a fit to the RPA's screening (on r2SCAN's bands) run on SrAlGeF [No. 156] finished: range-separation parameter μ = 1.18 Å⁻¹
a fit to the RPA's screening (on r2SCAN's bands) run on BaHf(BO3)2 [No. 167] finished: range-separation parameter μ = 1.40 Å⁻¹
a fit to the RPA's screening (on r2SCAN's bands) run on high-temperature hexagonal barium aluminate finished: range-separation parameter μ = 1.35 Å⁻¹
a fit to the RPA's screening (on r2SCAN's bands) run on Mg5SeS4 [No. 166] finished: range-separation parameter μ = 1.27 Å⁻¹